Simulation summary

1. C14 ScFe2 [P63/mmc, #194]: HSE06 unit cell volume (Z = 4) 189.1 Å³, volume per atom 15.76 Å³
2. vacancy-ordered double perovskite Rb2ZrI6 [Fm-3m, #225]: r2SCAN+rVV10 volume of the conventional unit cell 1518 Å³, number of formula units Z 4